Computed values

Compound & Space group & Theory & Remark & Result \\
\hline
BaAg2HfSe4 & I222 & r²SCAN+rVV10 and r²SCAN & signs depend on the cell's orientation & piezoelectric strain coefficient (d14) 11.7 pC/N; piezoelectric strain coefficient (d25) 46.3 pC/N; piezoelectric strain coefficient (d36) 10.5 pC/N \\
SrMg2Al2N4 & Cm, no. 8 & r²SCAN & signs depend on the cell's orientation & piezoelectric strain coefficient (d11) -2.0 pC/N; piezoelectric strain coefficient (d12) -0.2 pC/N; piezoelectric strain coefficient (d13) 1.2 pC/N; piezoelectric strain coefficient (d15) -2.1 pC/N; piezoelectric strain coefficient (d24) 1.2 pC/N; piezoelectric strain coefficient (d26) -1.2 pC/N \\
Cu2CdSiS4 & Pmn2_1, no. 31 & r²SCAN & signs depend on the cell's orientation & piezoelectric strain coefficient (d15) -6.1 pC/N; piezoelectric strain coefficient (d24) -4.8 pC/N; piezoelectric strain coefficient (d31) -2.0 pC/N; piezoelectric strain coefficient (d32) -2.4 pC/N; piezoelectric strain coefficient (d33) 3.9 pC/N \\
ordered AgIn0.5Ga0.5TeSe & C2, no. 5 & r²SCAN+rVV10 and r²SCAN & signs depend on the cell's orientation & piezoelectric strain coefficient (d14) 2.1 pC/N; piezoelectric strain coefficient (d16) -10.6 pC/N; piezoelectric strain coefficient (d21) -1.5 pC/N; piezoelectric strain coefficient (d22) 0.5 pC/N; piezoelectric strain coefficient (d23) 0.8 pC/N; piezoelectric strain coefficient (d25) 2.4 pC/N \\
LaMgMnSnO6 & Pc, no. 7 & r²SCAN+U and HSE06 & signs depend on the cell's orientation & piezoelectric strain coefficient (d31) 1.3 pC/N; piezoelectric strain coefficient (d32) -1.8 pC/N; piezoelectric strain coefficient (d33) -2.7 pC/N; piezoelectric strain coefficient (d35) -12.8 pC/N \\
ordered AlSb0.75As0.25 & P-43m, no. 215 & r²SCAN+rVV10 and r²SCAN & signs depend on the cell's orientation & piezoelectric strain coefficient (d14) 2.0 pC/N \\
ordered W0.75Mo0.25Se0.5S1.5 & P-6m2, no. 187 & r²SCAN+rVV10 and r²SCAN & signs depend on the cell's orientation & piezoelectric strain coefficient (d22) -0.2 pC/N \\
Lu2MoO6 & I-42m, no. 121 & r²SCAN & signs depend on the cell's orientation & piezoelectric strain coefficient (d14) -7.7 pC/N; piezoelectric strain coefficient (d36) -1.5 pC/N \\
monoclinic Cu2SiS3 & - & r²SCAN & signs depend on the cell's orientation & piezoelectric strain coefficient (d11) -1.2 pC/N; piezoelectric strain coefficient (d12) 0.1 pC/N; piezoelectric strain coefficient (d13) 0.5 pC/N; piezoelectric strain coefficient (d15) 1.4 pC/N; piezoelectric strain coefficient (d24) -0.9 pC/N; piezoelectric strain coefficient (d26) -0.8 pC/N \\
Sr2B2S5 & P1, no. 1 & r²SCAN+rVV10 and r²SCAN & signs depend on the cell's orientation & piezoelectric strain coefficient (d21) -7.8 pC/N; piezoelectric strain coefficient (d22) 2.8 pC/N; piezoelectric strain coefficient (d23) 1.8 pC/N; piezoelectric strain coefficient (d24) -6.1 pC/N; piezoelectric strain coefficient (d25) -3.9 pC/N; piezoelectric strain coefficient (d26) -3.4 pC/N \\
Y6MgSi2S14 & P3, no. 143 & r²SCAN & signs depend on the cell's orientation & piezoelectric strain coefficient (d11) 0.1 pC/N; piezoelectric strain coefficient (d14) 1.3 pC/N; piezoelectric strain coefficient (d15) 5.3 pC/N; piezoelectric strain coefficient (d22) 0.2 pC/N; piezoelectric strain coefficient (d31) 17.7 pC/N; piezoelectric strain coefficient (d33) -43.5 pC/N \\
Cu3VTeS3 & R3m & r²SCAN & signs depend on the cell's orientation & piezoelectric strain coefficient (d15) -2.1 pC/N; piezoelectric strain coefficient (d22) -2.5 pC/N; piezoelectric strain coefficient (d31) -1.7 pC/N; piezoelectric strain coefficient (d33) 1.7 pC/N \\
Ag3FeF8 & P1, no. 1 & PBEsol+U & signs depend on the cell's orientation & piezoelectric strain coefficient (d11) -1.6 pC/N; piezoelectric strain coefficient (d12) 1.5 pC/N; piezoelectric strain coefficient (d13) -0.2 pC/N; piezoelectric strain coefficient (d14) -1.6 pC/N; piezoelectric strain coefficient (d15) 0.3 pC/N; piezoelectric strain coefficient (d16) 2.6 pC/N \\
CaSi7N10 & Pc, no. 7 & r²SCAN & signs depend on the cell's orientation & piezoelectric strain coefficient (d11) -1.0 pC/N; piezoelectric strain coefficient (d12) 1.2 pC/N; piezoelectric strain coefficient (d13) 1.0 pC/N; piezoelectric strain coefficient (d15) 3.4 pC/N; piezoelectric strain coefficient (d24) -0.9 pC/N; piezoelectric strain coefficient (d26) 1.2 pC/N \\
ZnAlPS & R3m, no. 160 & r²SCAN & signs depend on the cell's orientation & piezoelectric strain coefficient (d15) 0.4 pC/N; piezoelectric strain coefficient (d22) -0.2 pC/N; piezoelectric strain coefficient (d31) 0.1 pC/N; piezoelectric strain coefficient (d33) 1.3 pC/N \\
cadmium silicon phosphide & I-42d, no. 122 & r²SCAN & signs depend on the cell's orientation & piezoelectric strain coefficient (d14) 3.2 pC/N; piezoelectric strain coefficient (d36) -0.3 pC/N \\
Gd5Y11O24 & P1, no. 1 & r²SCAN and HSE06 & signs depend on the cell's orientation & piezoelectric strain coefficient (d31) 0.0 pC/N; piezoelectric strain coefficient (d32) 0.0 pC/N; piezoelectric strain coefficient (d33) 0.0 pC/N; piezoelectric strain coefficient (d34) -0.1 pC/N; piezoelectric strain coefficient (d35) 0.0 pC/N; piezoelectric strain coefficient (d36) 0.0 pC/N \\
MgScO(BO3) & Pmc2_1, no. 26 & r²SCAN & signs depend on the cell's orientation & piezoelectric strain coefficient (d15) -3.4 pC/N; piezoelectric strain coefficient (d24) 3.4 pC/N; piezoelectric strain coefficient (d31) -1.1 pC/N; piezoelectric strain coefficient (d32) 1.8 pC/N; piezoelectric strain coefficient (d33) -1.0 pC/N \\
Zn2OS & I-42d, no. 122 & r²SCAN & signs depend on the cell's orientation & piezoelectric strain coefficient (d14) -7.0 pC/N; piezoelectric strain coefficient (d36) -7.8 pC/N \\
Hg3Se2Cl2 & I2_13, no. 199 & r²SCAN+rVV10 and r²SCAN & signs depend on the cell's orientation & piezoelectric strain coefficient (d14) -20.6 pC/N \\
RhSbTe & P2_13, no. 198 & r²SCAN & signs depend on the cell's orientation & piezoelectric strain coefficient (d14) 3.1 pC/N \\
ZnMnTeSe & R3m, no. 160 & r²SCAN+rVV10 and HSE06 & signs depend on the cell's orientation & piezoelectric strain coefficient (d15) 0.9 pC/N; piezoelectric strain coefficient (d22) -0.8 pC/N; piezoelectric strain coefficient (d31) -1.0 pC/N; piezoelectric strain coefficient (d33) 2.2 pC/N \\
NaSi2O4(OH)·H2O & Fdd2 & r²SCAN & signs depend on the cell's orientation & piezoelectric strain coefficient (d15) 2.1 pC/N; piezoelectric strain coefficient (d24) -1.9 pC/N; piezoelectric strain coefficient (d31) -1.3 pC/N; piezoelectric strain coefficient (d32) 0.9 pC/N; piezoelectric strain coefficient (d33) -2.9 pC/N \\
AgGaTeSe & Cc & r²SCAN+rVV10 and r²SCAN & signs depend on the cell's orientation & piezoelectric strain coefficient (d11) -1.9 pC/N; piezoelectric strain coefficient (d12) 1.4 pC/N; piezoelectric strain coefficient (d13) 1.1 pC/N; piezoelectric strain coefficient (d15) -8.9 pC/N; piezoelectric strain coefficient (d24) 7.4 pC/N; piezoelectric strain coefficient (d26) 3.7 pC/N \\